Calculated properties

1. Si in place of Al, Ga or In at the interface of In0.5Al0.5P on In0.5Ga0.5P(001), 1.55×10¹⁴ per cm²: r²SCAN dopant energy on the Ga sublattice deep inside In0.5Ga0.5P, relative to the primary interface site 0.23 eV, dopant energy on the In sublattice deep inside In0.5Ga0.5P, relative to the primary interface site -0.01 eV, relative energy when substituting for In in the 8th In0.5Ga0.5P atomic layer (main interface site = 0) -0.01 eV, relative energy E_rel at the indium site in the 4th atomic plane of In0.5Ga0.5P (main interface site as reference) 0.00 eV, relative energy E_rel at the gallium site in the 4th atomic plane of In0.5Ga0.5P (main interface site as reference) 0.25 eV, energy at the In site in the second atomic layer of In0.5Ga0.5P relative to the main interface site 0.00 eV
2. substitutional S on the Ge or Si site at the SiO2/Si0.75Ge0.25(001) heterointerface, sheet concentration of 1.66×10¹⁴ atoms/cm²: HSE (remark: another sort of site lies lower; energies inside the oxide are probably several eV too high; a lone dopant may differ; an idealized interface; this method failed its lab check) dopant energy on the Ge sublattice deep inside Si0.75Ge0.25, relative to the primary interface site 1.12 eV, energy at the Si site in the second atomic layer of Si0.75Ge0.25 relative to the main interface site 0.00 eV, substitutional site energy on the O site at the interface, relative to the main interface site -1.49 eV, dopant energy on the Si sublattice deep inside SiO2, relative to the primary interface site 7.94 eV